DFT results

Within DFT-r2SCAN, VFe2Cd (space group Fm-3m) (remark: doubtful; another spin order may be lower) is found to have a net magnetic moment of 3.48 μB per formula unit.
LiFe5As4 (space group C2/m) was studied in DFT-r2SCAN, where its magnetic moment equals 0.00 μB/formula unit.
Within LAK, Fe2YSrO5 (space group P4/mmm) (remark: other calculations of this phase find no net moment) is found to have a net moment per formula unit of 8.96 μB.
SnGaSbO6 (space group P312) was studied in DFT-r2SCAN, where its net magnetic moment equals 0.00 μB/formula unit.